Mg8Rh (space group I4/mmm) by r2SCAN → ε″ (interband, 3 eV) 8.3, ε″ (interband, 5 eV) 1.7
BaSr2WN4 (space group Pbca) by r2SCAN → r2SCAN gap without SOC 2.74 eV
huntite-type DyAl3(BO3)4 by r2SCAN → powder d_eff 1.25 pm/V, d_max for E(2ω) ∥ E(ω) 1.81 pm/V, Miller coefficient 0.138 pm/V
RuZnGa2 (space group P4/mmm) by GAM → average volume per atom 14.4 Å³ per atom
KCrF3 (space group P4/mmm) by r2SCAN + spin-orbit coupling → orbital moment μ_L of Cr for spins parallel to the c axis -0.036 μB
Y2RuSi (space group P2_1/m) by r2SCAN → ħω_p 2.72 eV, Fermi velocity v_F (rms) 3.35 ×10⁵ m/s, resistivity–mean free path product (ρλ) 23.5 ×10⁻¹⁶ Ω m², lowest plasma frequency ω_p 2.00 eV, maximum plasma frequency 3.45 eV, product of resistivity and electron mean free path along the most favourable axis 15.8 ×10⁻¹⁶ Ω m²
Rb2MgSnS4 (space group I-4) by r2SCAN+rVV10 → energy above the convex hull 24 meV atom⁻¹, energy of cohesion 3.65 eV/atom, density 3.18 g/cm3, heat of formation with spin-orbit effects included -1.238 eV/atom
Cs4Pa3Si4O17 (space group C2/m) by r2SCAN → electric field gradient V_zz at Si 1.98 ×10²¹ V/m², EFG asymmetry parameter η at the Si site 0.22
R-3m CaCN2(01-12) on I-42m Cu2ZnGeSe4(001) by r2SCAN+rVV10 → interfacial work of separation 0.58 J/m², minimum atom–atom distance between film and substrate 2.05 Å, dipole potential step across the interface -1.18 eV
NbWMo2B4 (space group Amm2) by r2SCAN → average imaginary part of the interband relative permittivity (800–2500 nm) 43
In0.625Mo0.375P (space group F-43m), random substitutional alloy by r2SCAN+rVV10 (remark: The cell didn't keep the structure that is given, since its atoms lie 0.42 Å (rms) from their sites, so its values are those of a distorted form) → mean In–P bond distance in the given structure 2.56 Å, mean Mo–P bond distance in the given structure 2.41 Å
HfPt2Se4Te2 (space group Cm), -2% biaxial strain in the (001) plane by r2SCAN+D3(BJ) → maximum first-shell bond length around tellurium 2.907 Å, lattice strain perpendicular to the (001) planes 2.361 %
Rb2GaSb2 (space group Pnma) by r2SCAN+rVV10 → energy above the convex hull 0.0 meV atom⁻¹, energy of cohesion 2.59 eV/atom, density 4.22 g/cm3, heat of formation with spin-orbit effects included -0.538 eV/atom
TiVGe (space group Pmm2) by PBEsol → average volume per atom 14.6 Å³ per atom
ordered Sr0.2Ca0.8Te (space group I4/mmm), conduction electrons by HSE06 + spin-orbit coupling → thermopower S with 1e+18 carriers/cm³ at room temperature -477 μV K⁻¹, thermopower S with 1e+19 carriers/cm³ at room temperature -283 μV K⁻¹, thermopower S with 1e+20 carriers/cm³ at room temperature -108 μV K⁻¹, thermopower S with 1e+21 carriers/cm³ at room temperature -28 μV K⁻¹
Ag2CdSnSe3S (space group Cm) by r2SCAN + spin-orbit coupling (remark: The undoped crystal's own electrons and holes change the coefficient by 10 μV/K or more up to 10¹⁹ per cm³ at 600 K and up to 10²⁰ at 900 K, and the second set's often at heavier doping and lower temperature too. Those values, of which some even have their sign reversed, hang on the gap, and on giving electrons and holes the same relaxation time. r2SCAN usually makes a gap too narrow. HSE06 gives these bands a gap of 0.81 eV) → intrinsic S at room temperature -321 μV K⁻¹, intrinsic S at 600 K -165 μV K⁻¹, intrinsic S at 900 K -113 μV K⁻¹
Al2CS (space group I-42d) by r2SCAN → lattice parameter a 5.009 Å, lattice parameter c 9.676 Å, density 2.682 g/cm3, mean nearest-neighbour (NN) spacing 2.059 Å
SrRu2O6 (space group P6_3/mcm) by r2SCAN and HSE06 → wavenumber of the most intense infrared band 477 1/cm, integrated molar absorption coefficient of the strongest IR band 9180 km/mol, combined IR intensity of all vibrational modes 12472 km/mol, highest polar longitudinal optical phonon frequency 711 1/cm
NaMoP2O7 (space group P2_1/c) by r2SCAN+U → average atomic basin volume of sodium from Bader analysis 9.3 Å^3, average atomic basin volume of molybdenum from Bader analysis 12.5 Å^3, average atomic basin volume of phosphorus from Bader analysis 2.8 Å^3, average atomic basin volume of oxygen from Bader analysis 15.8 Å^3
CuCd2(PO4)2 (space group P-1) by r2SCAN → specific heat c_v at 298 K 0.465 J/g·K
Hf2CAs (space group P6_3/mmc) by r2SCAN → unscreened Drude ħω_p 4.51 eV, lowest principal unscreened plasma frequency 2.58 eV, lowest volume plasmon energy E_p 20.17 eV, total solar absorptance of an opaque surface 52 %, daylight transmission at 10 nm thickness 33 %, width of the hyperbolic frequency range 0.52 eV
C5H9Br3O2 (space group P2_1/m) by HSE06 → calculated bandgap energy 3.99 eV
Sr2FeGeO6 (space group Fm-3m) by r2SCAN → Curie temperature 271 K, magnetic transition temperature (MFA) 367 K, Curie–Weiss temperature 367 K, magnon bandwidth 74 meV
Pd3AuB (space group Amm2) by r2SCAN → average partial charge on palladium by Bader partitioning -0.08 e, average partial charge on gold by Bader partitioning -0.16 e, average partial charge on boron by Bader partitioning 0.40 e